r²SCAN run on Na5Gd4Si4O16F (I-4, #82), at 300 K finished: lattice thermal conductivity within one 100 nm grain (a) = 1.1 W/(m K), lattice thermal conductivity within one 100 nm grain (b) = 1.1 W/(m K), lattice thermal conductivity within one 100 nm grain (c) = 1.5 W/(m K)
r²SCAN run on Mg2OSe (Pmmn, #59) finished: nearest neighbours (Mg–O) = 2.04 Å, nearest neighbours (Mg–Se) = 2.72 Å
r2SCAN with HSE06 band edges run on SrAl2S4 (strontium thioaluminate) (Fddd, #70), strontium self-interstitial (Sr_i), in the growth that favours it most (remark: further charges may be stable) finished: formation energy with Fermi level at valence band top (charge +2) = -3.40 eV, formation energy with Fermi level at valence band top (charge +1) = 0.18 eV
GGA-PBEsol run on Zn3P2S8 (P-4n2) finished: energy of formation = -0.48 eV/atom
r²SCAN run on CrS (chromium monosulfide) (P21/c, #14) finished: largest atomic moment = 3.27 μB, magnetisation = 0.00 T, lead of parallel spins over the best other order = -116 meV per magnetic atom; vs lab value: CrS (monoclinic, C2/c): ordered moment 3.4 μB (for Cr, neutron diffraction)
r2SCAN+rVV10 run on CsKPb2As2 (P3m1, #156) finished: energy above hull = 10 meV/atom, cohesive energy = 2.81 eV/atom, density = 5.86 g/cm³, formation energy with spin-orbit coupling = -0.452 eV/atom
r2SCAN+rVV10 run on K2Al2Sb3 (P21/c, #14) finished: mean Bader basin volume (K) = 23.5 Å³, mean Bader basin volume (Al) = 10.9 Å³, mean Bader basin volume (Sb) = 50.6 Å³
GGA-PBEsol run on Nb3Ru6InGa2 (Immm, #71) finished: bulk modulus = 247 GPa
r2SCAN shifted to the HSE06 gap run on NaSc(SO4)2 (C2/m, #12) finished: refractive index at long wavelengths = 1.61, electronic permittivity = 2.59, refractive index at 589 nm = 1.62, birefringence at long wavelengths = 0.014, birefringence at 589 nm = 0.014, Abbe number = 60; vs lab value: NaSc(SO4)2 (β): refractive index 1.565 (single crystal, at 589 nm, least principal value)
r²SCAN run on ZnCrTe2(100) surface (I-42d, #122) finished: work function = 4.96 eV
r²SCAN run on Ca2NiN2 (I4/mmm, #139), at 600 K finished: cubic forces at classical thermal displacements percent of harmonic = 27, four phonon percent of heat carrying phonons scattering = 14, tunnelling percent of conductivity = 4
r2SCAN+rVV10 run on 2H-tantalum diselenide, substitutional iodine on the selenium site (ISe), 1 in 16 (remark: doubtful: the cells may differ in a second way, such as a distortion that only some of them made, so their differences needn't come from the stated change) finished: density of states within about 0.4 eV of the Fermi level = 0.486 states/eV per atom
r²SCAN run on Mg2NiAs2 (P63/mmc) finished: wavelength (dip in reflectance) = 530 nm, reflectance (dip in reflectance) = 39 %
r2SCAN+rVV10 run on C3H5N2NaO4S (P21/c, #14) finished: quadrupole coupling size (S) = 0.953 MHz, highest NQR line (S) = 0.502 MHz
r2SCAN with the coupling to phonons run on MgNbB4 (P6/mmm, #191), spin-orbit: if heavy finished: Sommerfeld coefficient γ in r2SCAN, with any correction for spin-orbit coupling = 7.06 mJ/(mol K²)
r²SCAN run on Y3Pd (Cmcm), at 6 GPa finished: lattice constant a = 3.731 Å, lattice constant b = 11.99 Å, lattice constant c = 8.987 Å, density = 6.167 g/cm³, mean distance to the nearest neighbour = 2.887 Å, mean distance from the Pd site to its 8 nearest neighbours = 2.961 Å